DFT results

compound; space group; method; result
perovskite PbRuO3; Pnma; r2SCAN meta-GGA; "Pb 6s projected DOS at the Fermi level (states/eV per Pb atom) 0.007; Pb 6p projected DOS at the Fermi level (states/eV per Pb atom) 0.045; Ru 4d projected DOS at the Fermi level (states/eV per Ru atom) 0.91; O 2p projected DOS at the Fermi level (states/eV per O atom) 0.13"
Ca3Pd8Cu; R3m; r2SCAN meta-GGA; "Ca 3d projected DOS at the Fermi level (states/eV per Ca atom) 0.15; Pd 4d projected DOS at the Fermi level (states/eV per Pd atom) 0.57; Cu 3d projected DOS at the Fermi level (states/eV per Cu atom) 0.064"
AlInPt₄Y₂; P-3m1; r2SCAN meta-GGA; "Y 4d projected DOS at the Fermi level (states/eV per Y atom) 0.57; Pt 5d projected DOS at the Fermi level (states/eV per Pt atom) 0.19; In 5s projected DOS at the Fermi level (states/eV per In atom) 0.050; In 5p projected DOS at the Fermi level (states/eV per In atom) 0.64; Al 3p projected DOS at the Fermi level (states/eV per Al atom) 0.70"
Ti₃ZrAs₂; I4mm; r2SCAN meta-GGA; "Zr 4d projected DOS at the Fermi level (states/eV per Zr atom) 0.39; Ti 3d projected DOS at the Fermi level (states/eV per Ti atom) 0.81; As 4s projected DOS at the Fermi level (states/eV per As atom) 0.004; As 4p projected DOS at the Fermi level (states/eV per As atom) 0.048"
Pt₉Ni₂Mo; P4/mmm; r2SCAN meta-GGA; "Mo 4d projected DOS at the Fermi level (states/eV per Mo atom) 1.38; Ni 3d projected DOS at the Fermi level (states/eV per Ni atom) 1.09; Pt 5d projected DOS at the Fermi level (states/eV per Pt atom) 0.78"
PtCoGe₂; Pmc2₁; r2SCAN meta-GGA; "Co 3d projected DOS at the Fermi level (states/eV per Co atom) 0.31; Pt 5d projected DOS at the Fermi level (states/eV per Pt atom) 0.086; Ge 4s projected DOS at the Fermi level (states/eV per Ge atom) 0.020; Ge 4p projected DOS at the Fermi level (states/eV per Ge atom) 0.10"
Sn₄InBa; F-43m; r2SCAN meta-GGA; "Ba 5d projected DOS at the Fermi level (states/eV per Ba atom) 0.29; In 5s projected DOS at the Fermi level (states/eV per In atom) 0.12; In 5p projected DOS at the Fermi level (states/eV per In atom) 0.35; Sn 5s projected DOS at the Fermi level (states/eV per Sn atom) 0.11; Sn 5p projected DOS at the Fermi level (states/eV per Sn atom) 0.32"
Mn₄Cu₃LaO₁₂; Im-3; r2SCAN+U; "La 5d projected DOS at the Fermi level (states/eV per La atom) 0.004; La 4f projected DOS at the Fermi level (states/eV per La atom) 0.004; Cu 3d projected DOS at the Fermi level (states/eV per Cu atom) 0.050; Mn 3d projected DOS at the Fermi level (states/eV per Mn atom) 0.39; O 2p projected DOS at the Fermi level (states/eV per O atom) 0.080"